{"compound": "tetragonal Tl₂UO₄", "space_group": "I4/mmm, tetragonal", "method": "HSE06", "computed smallest direct gap [eV]": 3.36, "computed band-gap energy (incl. SOC) [eV]": 2.58, "computed direct gap E_g,dir with spin-orbit coupling included [eV]": 3.19}
{"compound": "La2Pt5Cu5", "space_group": "Pmmm", "method": "r2SCAN", "bare Drude plasma energy [eV]": 4.17, "smallest principal Drude plasma energy ħω_p [eV]": 3.42, "plasmonic FOM (−Re ε/Im ε) at 633 nm": 0.18, "solar absorptivity of the opaque material [%]": 40, "visible light transmittance of a 10 nm film [%]": 21, "spectral extent of optical hyperbolicity [eV]": 0.00}
{"compound": "rhombohedral C₈H₂Mn₂O₆", "space_group": "R3̄, rhombohedral", "method": "r²SCAN+rVV10", "average spin moment per Mn atom including induced moments [μB]": 5}
{"compound": "tetragonal AuInGeTe₄", "space_group": "I4̄, tetragonal", "method": "r2SCAN", "formation enthalpy [eV/atom]": -0.21}
{"compound": "tetragonal Ra₂Mn₃Sb₂O₂", "space_group": "I4/mmm, tetragonal", "method": "r2SCAN", "magnetization M [μB/atom]": 0.00}
{"compound": "Mg2Cd3TeS4", "space_group": "I-4m2", "system": "In on Cd's site, site 4e at 0 0 0.19", "method": "DD-RSH-CAM", "remark": "further charges may be stable", "E(+/-) - E_VBM [eV]": 2.22, "E_CBM - E(+/-) [eV]": 0.09}
{"compound": "rhombohedral Sc₄Co₂IrCu", "space_group": "R3̄m, rhombohedral", "method": "r2SCAN", "remark": "metallic, and in good metals electrons carry most of the heat", "Pugh's ratio B/G": 1.84, "speed of longitudinal sound waves [km/s]": 5.18, "shear wave velocity [km/s]": 2.91, "mean sound velocity v_m [km/s]": 3.23, "θ_D [K]": 379, "κ_min [W/(m·K)]": 0.95}
{"compound": "hexagonal MoTe₂", "space_group": "P6̄m2, hexagonal", "method": "r²SCAN and r²SCAN+rVV10", "highest infrared-active longitudinal optical mode frequency [cm-1]": 294}
{"compound": "trigonal MgFeTeO₆", "space_group": "P312, trigonal", "method": "r²SCAN+U", "Pugh's ratio B/G": 2.04, "speed of longitudinal sound waves [km/s]": 6.32, "shear wave velocity [km/s]": 3.44, "mean sound velocity v_m [km/s]": 3.84, "θ_D [K]": 513, "κ_min [W/(m·K)]": 1.5}
{"compound": "monoclinic Sr₄PSbI₂", "space_group": "P2/m, monoclinic", "method": "HSE06", "Hill-averaged shear modulus G_H [GPa]": 15.81, "VRH-averaged elastic modulus E [GPa]": 39.49, "Voigt-Reuss-Hill Poisson ratio ν_VRH": 0.249, "longitudinal wave speed c_L in a polycrystal [km/s]": 3.366, "isotropic aggregate V_S [km/s]": 1.946, "θ_D from the mean sound velocity [K]": 191.9}
{"compound": "monoclinic YP₅O₁₄", "space_group": "C2/c, monoclinic", "method": "r²SCAN shifted to the HSE06 gap", "n(589 nm) for E ⊥ bc": 1.59, "refractive index n along [010] at λ = 589 nm": 1.61, "refractive index for 589 nm light polarised parallel to the c-axis": 1.62}
{"compound": "Zr6TiAs2", "space_group": "P-62m", "method": "r2SCAN", "elastic tensor component C11 [GPa]": 201, "elastic tensor component C12 [GPa]": 88.0, "elastic tensor component C13 [GPa]": 87.0, "elastic tensor component C33 [GPa]": 129, "elastic tensor component C44 [GPa]": 74.3}
{"compound": "AlAsO4", "space_group": "Cmmm", "method": "r2SCAN", "r2SCAN full-QHA average linear CTE at room temperature [ppm/K]": 6.2, "fraction of the positive contribution to thermal expansion canceled by modes with negative Grüneisen parameters at room temperature (r2SCAN) [%]": 0.00, "lattice heat conductivity over linear thermal expansivity (λ_lat/α) at room temperature with the r2SCAN functional [MW/m]": 8.19}
{"compound": "triclinic C₁₂H₉Cl₂N₃O₄", "space_group": "P1̄, triclinic", "method": "r²SCAN+rVV10", "avg. Bader vol. (C) [Å³]": 8.5, "avg. Bader vol. (H) [Å³]": 4.2, "avg. Bader vol. (O) [Å³]": 16.4, "avg. Bader vol. (N) [Å³]": 14.9, "avg. Bader vol. (Cl) [Å³]": 30.0}
{"compound": "trigonal LiSrNiF₆", "space_group": "P3̄1c, trigonal", "method": "r²SCAN+U", "avg. Bader vol. (Li) [Å³]": 2.9, "avg. Bader vol. (Sr) [Å³]": 17.5, "avg. Bader vol. (Ni) [Å³]": 7.0, "avg. Bader vol. (F) [Å³]": 15.3}
{"compound": "orthorhombic Ca₄PtZn₃", "space_group": "Pmm2, orthorhombic", "method": "r2SCAN", "plasma frequency [eV]": 4.0, "square root of the mean-square Fermi velocity [×10⁶ m/s]": 0.47, "Fermi-level density of states g(E_F) summed over spin [per eV per atom]": 0.69, "EPC constant λ": 0.40, "transport EPC parameter": 0.41, "phonon energy at which the cumulative transport electron-phonon coupling reaches half its total [meV]": 12}
{"compound": "GaSn2Bi", "space_group": "R3m", "method": "r²SCAN+rVV10", "wavelength at the reflectance minimum [nm]": 550, "reflectivity at the dip [%]": 70}
{"compound": "rhombohedral Pd₇WSe₁₆", "space_group": "R3̄, rhombohedral", "method": "r²SCAN+rVV10", "formation enthalpy [eV/atom]": -0.28}
{"compound": "rhombohedral Tb₃Fe₂Ni₇ (0001) surface", "space_group": "R3̄m, rhombohedral", "method": "RPBE", "energy of carbon adsorption with the revised Perdew–Burke–Ernzerhof (RPBE) functional [eV]": 1.69}
{"compound": "CoNiCu4", "space_group": "P2/m", "method": "r2SCAN", "density ρ [g/cc]": 9.198, "mean nearest-neighbor separation [angstrom]": 2.487, "average distance from Ni to its 12 nearest neighbors [angstrom]": 2.506, "average distance from Co to its 12 nearest neighbors [angstrom]": 2.510}
{"compound": "K2InCl5", "space_group": "C2", "method": "HSE06", "lowest zone-centre optic mode frequency (negative when imaginary) [cm-1]": 48.99}
{"compound": "BaTe2O6", "space_group": "Cmcm", "system": "at 600 K", "method": "r2SCAN", "lattice thermal conductivity along the a axis [W/(m·K)]": 1.6, "b-axis lattice thermal conductivity [W/(m·K)]": 0.49, "c-axis phonon thermal conductivity k_ph [W/(m·K)]": 1.5}
{"compound": "monoclinic C₄H₆N₁₀", "space_group": "P2₁/c, monoclinic", "method": "r²SCAN+rVV10 shifted to the HSE06 gap", "computed onset–gap separation (E_onset − E_gap) [eV]": 0.00, "threshold energy for direct absorption of 10 per micrometer [eV]": 2.36, "absorption coefficient at 589 nm from direct transitions [per μm]": 0.00, "η_max of an ideal 0.5 μm thick solar cell (direct transitions only) [%]": 16.2}
{"compound": "monoclinic NiIrZn", "space_group": "C2/m, monoclinic", "method": "r2SCAN", "nearest-neighbour bond length d(Ni–Ir) [angstrom]": 2.57, "nearest-neighbour bond length d(Ni–Zn) [angstrom]": 2.57}
{"compound": "film of Pb(111) on PtS₂(0001)", "method": "r²SCAN+rVV10", "remark": "this method failed a lab check: work of separation", "work of separation [J m⁻²]": 0.652}
{"compound": "orthorhombic Ti₃VN₄", "space_group": "Cmmm, orthorhombic", "method": "r2SCAN", "elastic tensor component C44 [GPa]": 183, "elastic tensor component C55 [GPa]": 235, "elastic tensor component C66 [GPa]": 176}
{"compound": "rhombohedral TlOsO₃", "space_group": "R3̄, rhombohedral", "method": "r²SCAN+rVV10", "formation enthalpy [eV/atom]": -1.04}
{"compound": "Ba3As14", "space_group": "P21/c", "system": "As vacancy, site 4e at 0.34 0.72 0.72, in the growth that favours it most", "method": "r²SCAN+rVV10 with HSE06 band edges", "remark": "further charges may be stable", "defect formation energy at the valence band maximum (q = +3) [eV]": 1.28, "defect formation energy at the valence band maximum (q = +1) [eV]": 0.86, "defect formation energy at the valence band maximum (q = 0) [eV]": 1.30, "defect formation energy at the valence band maximum (q = -1) [eV]": 2.18, "defect formation energy at the valence band maximum (q = -3) [eV]": 5.27}
{"compound": "hexagonal MgCu₃Zn₂", "space_group": "P6₃/mmc, hexagonal", "method": "r2SCAN", "nearest-neighbour bond length d(Cu–Zn) [angstrom]": 2.44, "nearest-neighbour bond length d(Mg–Cu) [angstrom]": 2.72}
{"compound": "tetragonal Zr₄PdAg", "space_group": "P4/mmm, tetragonal", "method": "HSE06", "computed bandgap energy [eV]": 0.00}
{"compound": "hexagonal Mg₃MnH₇", "space_group": "P6₃/mmc, hexagonal", "method": "r2SCAN", "manganese 3d occupation number per atom": 6.6, "occupied Mn 3d band centre relative to the VBM [eV]": -0.98, "hydrogen 1s occupation number per atom": 1.5, "occupied H 1s band centre relative to the VBM [eV]": -4.55}
{"compound": "beta-Ga2O3", "space_group": "C2/m", "system": "Hf on Ga's site next to Zn on Ga's site", "method": "HSE06", "defect magnetic moment μ in the q = +1 state [μB]": 1, "defect magnetic moment μ in the q = 0 state [μB]": 0}